First-principles data

Q: What does DFT-r2SCAN give for Cs2TmLuO4 (P-3m1)?
A: The conventional cell volume (Z = 1) is 141.5 Å³.

Q: What does DFT-r2SCAN give for Rb2I2BrCl3 (R3m)?
A: The conventional cell volume (hexagonal axes) is 839.2 Å³ and the number of formula units Z is 3.

Task: estimate the r²SCAN+rVV10 result for BaTeF6 (Cm).
Answer: conventional cell volume 243.7 Å³ and number of atoms in the cell 16

Task: estimate the r²SCAN+U result for MgTiF5 (C2/c).
Answer: conventional cell volume 353.9 Å³ and number of atoms in the cell 28